Calculations on monoclinic Rb4BaCa3Zr2O10 (C2, monoclinic) with r²SCAN+U ΔSCF, scaled to measurement yield an est. first 4f-to-5d transition energy of Ce(III) in absorption of 1.96 eV. Calculations on tetragonal Li6Te2S (I4/mmm, tetragonal) with DFT (r2SCAN) yield an energy above hull (E_hull) of 39 meV/atom, a cohesive energy of 3.15 eV/atom, a mass per unit volume of 2.99 g/cm^3 and a formation energy with SOC of -1.257 eV/atom. With DFT (r2SCAN), we obtain for orthorhombic MgCd2Zn2O5 (Imm2, orthorhombic) (remark: doubtful) a relative permittivity εr (electronic contribution, averaged over directions) of 4.828 and a n∞ (orientational average) of 2.197. With SevenNet-0 (machine-learned potential), we obtain for tetragonal ZrNbN2 (P4/mmm, tetragonal) (applied [110]–[001] shear of +3.38%) a lowest zone-centre optic mode frequency (negative when imaginary) of -210.9 cm-1. With r²SCAN+rVV10, we obtain for the neutral point defect V_{Al} in orthorhombic Sr3AlSb3 (Cmce, orthorhombic) (Al-rich regime) a formation enthalpy of 2.15 eV. Calculations on Cs2RbNp3O12 (R-3m) with DFT (r2SCAN) yield a per-atom electron population of the occupied Cs(5p) states of 5.9, a VBM-referenced center of mass of the occupied Cs 5p partial DOS of -6.55 eV, a per-atom electron population of the occupied Rb(4p) states of 6.0, a VBM-referenced center of mass of the occupied Rb 4p partial DOS of -8.98 eV, a per-atom electron population of the occupied Np(6d) states of 1.7 and a VBM-referenced center of mass of the occupied Np 6d partial DOS of -3.46 eV. Calculations on the (10-10) surface of trigonal Rh2Ga2Ge (P-3m1, trigonal) (14.3 Å thick) with hybrid DFT (HSE06) yield a DOS within ~0.2 eV of EF of 0.377 states/eV per atom. With r²SCAN+D3(BJ), we obtain for monoclinic C14H24Ge2 (C2/m, monoclinic) (remark: doubtful: the cell isn't fully relaxed) a direction-averaged hole mass mh (harmonic mean) of 2.666 m_0. With DFT (r2SCAN), we obtain for tetragonal V4W4Mo (I4/mmm, tetragonal) a volume-normalised absorption cross-section of a small spherical particle in water over 400–700 nm of 11 μm²/μm³ and a volume-normalised absorption cross-section of a small spherical particle in water over 700–1350 nm of 4.1 μm²/μm³. With DFT (r2SCAN), we obtain for BeCdGe2As4 (I-4) (at 600 K) a frequency at which the normalised accumulated lattice thermal conductivity for 100 nm crystallites reaches 50% of 55 cm-1 and a frequency at which the normalised accumulated lattice thermal conductivity for 100 nm crystallites reaches 90% of 130 cm-1. Calculations on triclinic K2VTe3 (P-1, triclinic) with r²SCAN+rVV10 yield a spacing between the uppermost valence band and the next one of like spin of 0.01 eV. Calculations on Fe4Co (I4/mmm) with DFT (r2SCAN) yield a shear modulus of 93.9 GPa, a Young's modulus of 242 GPa, a Poisson's ratio of 0.29, a mass per unit volume of 8.12 g/cm^3 and a universal elastic anisotropy (AU) of 0.65.